We ran PET-MAD-S 1.6+D3(BJ) (machine-learned potential) on In4Te2SeS (Pm) and found that its unit cell volume (8 atoms) is 249.5 Å³ and its volume per atom is 31.18 Å³.
When V4In2BO (P-3m1, No. 164) is calculated with GGA-PBEsol, the conventional cell volume is 108.4 Å³ and the number of formula units Z is 1.
We ran SevenNet-l3i5 (machine-learned potential) on Rb2Na2ThO4 (C2/m, No. 12) and found that its unit cell volume (Z = 2) is 364.5 Å³ and its volume per atom is 20.25 Å³.
We ran MACE-MPA-0+D3(BJ) (machine-learned potential) on BaPbSn2O6 (Amm2, No. 38) and found that its cell volume is 284.0 Å³ and its number of formula units Z is 2.
When Ga7As3O18 (P2/m) is calculated with r²SCAN+rVV10, the volume of the conventional unit cell (Z = 2) is 561.1 Å³ and the volume per atom is 10.02 Å³.
When ScBe2Si2 (P-3m1) is calculated with r²SCAN, the unit cell volume is 74.95 Å³ and the number of formula units Z is 1.
We ran MACE-MPA-0 (machine-learned potential) on In4PAs3 (I-42m, No. 121) and found that its unit-cell volume is 461.1 Å³ and its number of formula units Z is 2.
When Ti3N (P-31m, No. 162) is calculated with r²SCAN, the unit-cell volume (8 atoms) is 111.4 Å³.
When Ca3MgO4 (Cmmm) is calculated with PBE0, the unit-cell volume is 203.4 Å³ and the number of formula units Z is 2.
We ran GGA-PBEsol on BaZn2O3 (Immm, No. 71) and found that its unit cell volume is 156.9 Å³ and its number of atoms in the cell is 12.
We ran r²SCAN on RuPtAgAl (F-43m) and found that its unit-cell volume is 236.8 Å³ and its number of atoms in the cell is 16.
When MgZr6Zn5 (Immm, No. 71) is calculated with r²SCAN, the unit cell volume is 452.4 Å³ and the number of atoms in the cell is 24.
When PtAu2Fe4 (Cmmm, No. 65) is calculated with MACE-MPA-0 (machine-learned potential), the unit cell volume (Z = 2) is 205.9 Å³.
We ran SevenNet-l3i5 (machine-learned potential) on Ag7Cu5Sn3Sb (Pmm2, No. 25) and found that its unit-cell volume is 282.3 Å³ and its number of formula units Z is 1.
When BaPbTaNbO6 (F-43m, No. 216) is calculated with GGA-PBEsol, the unit cell volume (Z = 4) is 534.3 Å³.
We ran non-SCC DFTB (tight binding) on alpha-cristobalite silica (P41212, No. 92) and found that its volume of the conventional unit cell is 162.2 Å³ and its number of atoms in the cell is 12.
When Mg2AgAlTe4 (I-42m, No. 121) is calculated with MACE-MPA-0 (machine-learned potential), the unit-cell volume is 528.6 Å³ and the number of atoms in the cell is 16.
When Li5GaS4 (P3121, No. 152) is calculated with r²SCANh, the volume of the conventional unit cell (60 atoms) is 1007 Å³ and the volume per atom is 16.78 Å³.
When ε-dititanium nitride is calculated with LDA, the unit cell volume is 71.03 Å³ and the number of atoms in the cell is 6.
We ran GGA-PBE on Pt2Ga3 (P-3m1) and found that its unit cell volume is 85.06 Å³ and its number of atoms in the cell is 5.
We ran GGA-PBEsol on SrHOF (P63mc, No. 186) and found that its volume of the unit cell is 105.2 Å³ and its number of atoms in the cell is 8.
When In5BN5As (Cm, No. 8) is calculated with r²SCAN (remark: doubtful: the cells may differ in a second way, such as a distortion that only some of them made, so their differences needn't come from the stated change), the volume of the unit cell is 396.1 Å³ and the number of formula units Z is 2.
We ran r²SCAN+rVV10 on body-centered tetragonal indium and found that its cell volume is 51.58 Å³ and its number of atoms in the cell is 2.
We ran r²SCAN on KInTe (P63/mmc, No. 194) and found that its cell volume V is 209.0 Å³, its number of formula units Z is 2 and its volume per atom is 34.84 Å³.
We ran SevenNet-l3i5 (machine-learned potential) on zinc-blende SiGe and found that its unit cell volume is 175.0 Å³, its number of atoms in the cell is 8 and its volume per atom is 21.87 Å³.
When Li5B4 (P-3m1, No. 164) is calculated with r²SCAN, the unit cell volume (9 atoms) is 114.8 Å³ and the volume per atom is 12.76 Å³.
We ran r²SCAN on HfCuCd (P4/nmm, No. 129) and found that its unit cell volume (Z = 2) is 111.3 Å³.
When Zn2Cd3HgS4Se2 (P1, No. 1) is calculated with r²SCAN, the cell volume is 294.1 Å³ and the number of formula units Z is 1.
When Ca4Cu3Si (Pmm2) is calculated with r²SCAN, the unit cell volume is 191.8 Å³ and the number of formula units Z is 1.
When BaSrFe4O8 (P-31m, No. 162) is calculated with r²SCANh, the cell volume is 206.1 Å³, the number of formula units Z is 1 and the volume per atom is 14.72 Å³.
When cadmium germanium nitride (CdGeN2) (I-42d, No. 122) is calculated with LAK, the volume of the unit cell (Z = 4) is 217.1 Å³.
When ZnBeSi2N4 (I-4, No. 82) is calculated with r²SCAN, the cell volume is 148.5 Å³, the number of atoms in the cell is 16 and the volume per atom is 9.280 Å³.